{"formula": "monoclinic V2FeO4", "sg": "C2/c, no. 15", "xc": "r2SCAN+U", "occupation n_3d per Fe atom": 6.2, "occupied Fe 3d band center relative to the valence band maximum [eV]": -3.86, "occupation n_3d per V atom": 3.1, "occupied V 3d band center relative to the valence band maximum [eV]": -2.63, "occupation n_2p per O atom": 5.1, "occupied O 2p band center relative to the valence band maximum [eV]": -4.86}
{"formula": "CoNbSi amorphous alloy (atomic ratio Co:Nb:Si = 69:17:14)", "xc": "r2SCAN", "remark": "a learned potential made the glass; this method failed its lab check", "phonon thermal conductivity at 300 K [W/mK]": 0.84}
{"formula": "triclinic AgSrBr6", "sg": "P-1, no. 2", "xc": "r2SCAN+rVV10", "formation enthalpy [eV per atom]": -0.97}
{"formula": "Pd3Au2Sn", "sg": "Cmmm", "xc": "r2SCAN", "optical reflectivity R at 450 nm [%]": 49, "optical reflectivity R at 550 nm [%]": 55, "optical reflectivity R at 633 nm [%]": 62, "optical reflectivity R at 650 nm [%]": 62}
{"formula": "monoclinic C7H6ClNO", "sg": "P21/c, no. 14", "xc": "r2SCAN+rVV10", "occupation n_2p per N atom": 3.2, "occupied N 2p band center relative to the valence band maximum [eV]": -4.36, "occupation n_3p per Cl atom": 5.1, "occupied Cl 3p band center relative to the valence band maximum [eV]": -3.22}
{"formula": "silver on gallium nitride (10-10)", "xc": "r2SCAN with HSE06 band edges", "remark": "this method failed its lab check", "n-type SBH [eV]": 1.26, "p-type SBH [eV]": 1.89, "observed": "Ag on GaN: Schottky barrier for electrons = 0.95 eV ((01-10) face, UHV-cleaved surface, secondary electron threshold)"}
{"formula": "SrZn(AsO4)(OH)", "sg": "P212121", "xc": "r2SCAN", "wavenumber of the most intense infrared band [1/cm]": 3490, "absolute infrared intensity of the most intense band [km/mol]": 1107, "summed IR intensity ΣI_IR [km/mol]": 5419, "highest polar LO phonon frequency [1/cm]": 3514}
{"formula": "hexagonal LaF3", "sg": "P63cm, no. 185", "xc": "r2SCAN", "hull distance [meV atom⁻¹]": 0.0, "cohesive energy (E_coh) [eV per atom]": 6.15, "calculated density [g/cm³]": 5.95, "observed": "LaF3 (P-3c1): cohesive energy = 6.13 eV per atom (heats of formation), density = 5.94 g/cm³ (given as specific gravity)"}
{"formula": "TcSi2", "sg": "I4/mmm", "xc": "r2SCAN, harmonic", "minimum optical phonon frequency at q = 0 (r2SCAN, imaginary given as negative) [1/cm]": 257, "highest Γ-point phonon frequency without LO-TO splitting (r2SCAN) [1/cm]": 428, "ω_min at cell-doubling q-points (r2SCAN, negative if imaginary) [1/cm]": -104, "frequency of the most unstable phonon mode from r2SCAN (negative, or 0 if all modes are stable) [1/cm]": -104, "phonon cutoff frequency from r2SCAN [1/cm]": 428}
{"formula": "orthorhombic CdLi2SiO4", "sg": "Pmn21, no. 31", "xc": "r2SCAN", "effective mass of electrons [m_e]": 0.44}
{"formula": "rhombohedral Pu3PaK4Te8", "sg": "R-3m, no. 166", "xc": "r2SCAN+rVV10", "density of states at the Fermi energy including spin-orbit interaction [per eV per atom]": 0.66}
{"formula": "tetragonal Tl2Ba3", "sg": "I4/mmm, no. 139", "xc": "rev-vdW-DF2", "average volume per atom [Å³/atom]": 42.2}